Task: estimate the PET-MAD-S 1.6 (machine-learned potential) result for ordered Sn₀.₂₅Si₀.₂₅Ge₀.₅ [No. 115] (+2.4% uniaxial strain along [001]).
Answer: energy relative to the unstrained cell 3.220 meV/atom and uniaxial stress, positive in tension 1.751 GPa

Q: What does PET-MAD-S 1.6 (machine-learned potential) give for aluminium nitride (+3% uniaxial strain along [1-100])?
A: The energy relative to the unstrained cell is 9.543 meV/atom and the uniaxial stress, positive in tension is 9.713 GPa.

Task: estimate the LDA result for ordered In₀.₅Al₀.₅N [No. 166] (+1.12% shear strain between [1-100] and [0001]).
Answer: energy relative to the unstrained cell 0.519 meV/atom and shear stress 1.451 GPa

Task: estimate the PET-MAD-S 1.6+D3(BJ) (machine-learned potential) result for B1 barium monoselenide (-1.5% biaxial strain in the (001) plane).
Answer: energy relative to the unstrained cell 5.491 meV/atom and mean in-plane stress, positive in tension -1.718 GPa

Q: What does PET-MAD-S 1.6 (machine-learned potential) give for TiSiC₂ [No. 115] (-2.4% biaxial strain in the (110) plane, other dimensions held)?
A: The energy relative to the unstrained cell is 18.19 meV/atom and the mean in-plane stress, positive in tension is -10.92 GPa.

Q: What does LDA give for ordered Mg₀.₅Zn₀.₅O [No. 166] (+3% biaxial strain in the (0001) plane)?
A: The energy relative to the unstrained cell is 18.32 meV/atom and the mean in-plane stress, positive in tension is 10.46 GPa.

Task: estimate the PBE result for tetragonal barium dioxide [No. 139] (-1.2% biaxial strain in the (001) plane).
Answer: energy relative to the unstrained cell 2.857 meV/atom and mean in-plane stress, positive in tension -2.115 GPa

Q: What does LDA give for boron nitride [No. 187] (-3% biaxial strain in the (0001) plane)?
A: The energy relative to the unstrained cell is 59.82 meV/atom and the mean in-plane stress, positive in tension is -39.56 GPa.

Q: What does r2SCAN give for a 2D form of ordered W₀.₂₅Mo₀.₇₅O₃ (-2% biaxial strain in its plane) (remark: doubtful)?
A: The energy relative to the unstrained cell is 9.806 meV/atom.

Task: estimate the PBE+D3(BJ) result for WMoS2Se2 [Pm] (+3% uniaxial strain along [100]).
Answer: energy relative to the unstrained cell 9.849 meV/atom and uniaxial stress, positive in tension 5.580 GPa

Q: What does rigid-ion Morse (force field) give for ZrTiO4 [Pmma] (+1.5% uniaxial strain along [010], other dimensions held)?
A: The energy relative to the unstrained cell is 3.761 meV/atom and the uniaxial stress, positive in tension is 6.030 GPa.

Task: estimate the PBE result for titanium molybdenum nitride (TiMoN₂) [No. 44] (-2.4% biaxial strain in the (001) plane).
Answer: energy relative to the unstrained cell 29.40 meV/atom and mean in-plane stress, positive in tension -20.47 GPa

Q: What does PET-MAD-S 1.6 (machine-learned potential) give for RhSr₄SbO₈ [No. 12] (+1.5% uniaxial strain along [010])?
A: The energy relative to the unstrained cell is 2.284 meV/atom and the uniaxial stress, positive in tension is 3.324 GPa.

Task: estimate the Stillinger-Weber (force field) result for zinc-blende CdTe [F-43m] (+2.25% biaxial strain in the (111) plane).
Answer: energy relative to the unstrained cell 6.073 meV/atom and mean in-plane stress, positive in tension 1.224 GPa

Q: What does MACE-MPA-0 (machine-learned potential) give for NaNCO [No. 160] (+1.5% biaxial strain in the (0001) plane)?
A: The energy relative to the unstrained cell is 0.814 meV/atom and the mean in-plane stress, positive in tension is 0.560 GPa.

Task: estimate the SevenNet-l3i5 (machine-learned potential) result for fluorite-type platinum dialuminide (+2.4% biaxial strain in the (110) plane).
Answer: energy relative to the unstrained cell 3.216 meV/atom and mean in-plane stress, positive in tension 1.054 GPa